formula & symmetry & case & functional & remark & result \\
\hline
Na$_3$CaB$_2$O$_6$ & P$\bar{3}$m1, no. 164 & - & r2SCAN & - & Curie temperature T$_C$ 50 K; MFA critical temperature T$_c$ 169 K; paramagnetic Curie temperature θ$_p$ 169 K \\
cuprite (Cu$_2$O) & - & sodium-on-copper substitution & HSE06 & - & μ$_{spin}$(q = 0) 0 μB \\
Zn$_5$Ni$_5$Y$_2$ & Pmmm, no. 47 & - & r2SCAN & - & spectral width of the hyperbolic regime 0.00 eV; average interband contribution to Im(ε) in the 800–2500 nm range 38 \\
Y$_2$HoCs$_3$S$_6$ & C2/m, no. 12 & - & HSE06 & 4f levels left out & theoretical direct band gap 3.38 eV \\
tetragonal SnSrO$_3$ & - & antisite tin on the strontium sublattice & r2SCAN with HSE06 band edges & further charges may be stable & free-to-bound emission linewidth at 300 K (hole capture in charge state 0) 0.61 eV \\
Al$_3$Au$_7$ & C2/m, no. 12 & - & PET-MAD-S 1.6 (machine-learned potential) & - & lowest zone-center optical phonon frequency (negative if imaginary) 21.95 cm⁻¹ \\
CuMnO3 & P1 & - & r2SCAN+U & - & net magnetic moment μ 0.40 μ_B/atom \\
HfCrTlSe$_4$ & P2/m, no. 10 & - & r2SCAN+rVV10 & - & net magnetic moment μ 0.00 μ_B/atom \\
OsCs$_3$O$_5$ & Cmcm, no. 63 & - & r2SCAN shifted to the HSE06 gap & - & long-wavelength index of refraction 1.95; high-frequency dielectric constant 3.82; real part of the complex refractive index at 589 nm 2.01; birefringence in the long-wavelength limit 0.198; birefringence value (Δn) at λ = 589 nm 0.305; direct absorption onset at α = 1 μm⁻¹ 1.63 eV \\
(SnO$_2$)$_{0.684}$(In$_2$O$_3$)$_{0.171}$(Ga$_2$O$_3$)$_{0.145}$ glass & - & - & r2SCAN+rVV10 & a learned potential made the glass & density (d) 6.424 g cm⁻³; Young's modulus (Y) 123.416 GPa; average cation CN 5.532; average bond length d$_{avg}$ 2.061 Å; formation energy relative to the pure elements -1.801 eV per atom \\
TcCs$_2$H$_9$ & P$\bar{6}$2m, no. 189 & - & r2SCAN shifted to the HSE06 gap & - & long-wavelength index of refraction 1.71; high-frequency dielectric constant 2.93; real part of the complex refractive index at 589 nm 1.74; birefringence in the long-wavelength limit 0.004; birefringence value (Δn) at λ = 589 nm 0.003; Abbe number V$_d$ 35 \\
Mg3Ag2Zn9 & Immm & - & r2SCAN & - & R(450 nm) 74 %; R(550 nm) 78 %; R(633 nm) 78 %; R(650 nm) 78 % \\